{"compound": "Li6ZnO4", "space_group": "P42/nmc", "method": "r2SCAN", "magnetic moment [μB/formula unit]": 0.00}
{"compound": "Li3Co2Si2", "space_group": "R-3m", "method": "r2SCAN", "remark": "the magnetic order is undecided", "magnetic moment [μB/formula unit]": 0.31}
{"compound": "orthorhombic V₃CAs", "space_group": "Cmcm, orthorhombic", "method": "r2SCAN+rVV10", "magnetic moment [μB/formula unit]": 0.00}
{"compound": "orthorhombic GeV₂O₄", "space_group": "I2₁2₁2₁, orthorhombic", "method": "PBE+U", "magnetic moment [μB/formula unit]": 0.00}
{"compound": "GdSbO3", "space_group": "P21/m", "method": "r2SCAN", "magnetic moment [μB/formula unit]": 0.00}
{"compound": "Na2FeRuO4", "space_group": "P2/m", "method": "r2SCAN+U", "remark": "the magnetic order is undecided", "magnetic moment [μB/formula unit]": 0.00}
{"compound": "rhombohedral Ti₁₂Co₁₄Al₃₃", "space_group": "R3m, rhombohedral", "method": "r2SCAN", "magnetic moment [μB/formula unit]": 0.00}
{"compound": "tetragonal HfCo₂Al", "space_group": "P4/mmm, tetragonal", "method": "PBEsol", "magnetic moment [μB/formula unit]": 0.32}